1. P6/mmm NbAu2(10-10) on Pm-3m SrMnO3(111): r²SCAN+rVV10 minimum atom–atom distance between film and substrate 1.95 Å, interfacial dipole shift 0.21 eV
2. CuCdMnPtO6 (space group Pmmm): r²SCAN+rVV10 (remark: the magnetic order is undecided) highest magnetic moment on any atom 2.54 μB, spontaneous magnetization 0.22 T
3. CrPd2Ag (space group P4/mmm), at 8 GPa: PBEsol net magnetization 0.8 μB per atom
4. K2Mn2Si3O9 (space group Pc): r²SCAN+U E_hull 0.0 meV per atom, ρ 3.06 g/cm³
5. RbLiBeBr4 (space group P2_1/m): r²SCAN + spin-orbit coupling valence-band spin-splitting energy 0.00 meV, α (VB spin splitting) 0.00 eV Å, spin-splitting energy ΔE (CB) 0.00 meV, k-linear conduction-band spin-splitting coefficient 0.00 eV Å
6. cubic Hf3N4 (space group I-43d): r2SCAN gravimetric heat capacity (T = 300 K) 0.228 J/g·K
7. SrGa2As2 (space group P2/m), holes: HSE06 + spin-orbit coupling Seebeck coefficient at 600 K and a carrier concentration of 1e+18 cm⁻³ 499 μV/K, Seebeck coefficient at 600 K and a carrier concentration of 1e+19 cm⁻³ 303 μV/K, Seebeck coefficient at 600 K and a carrier concentration of 1e+20 cm⁻³ 123 μV/K
8. cubic TaN (100) with a ThRh3 (100) overlayer: r²SCAN+rVV10 minimum atom–atom distance between film and substrate 2.32 Å, contact potential difference 1.69 eV